Computed values

At the r2SCAN+U level, Ag2MnF6 (P4_2/mnm) shows a volume of 14.6 Å³/atom.

According to DFT-PBEsol, Au4Bi4O4SeS3 (Imm2) has a volume of 18.2 Å³/atom.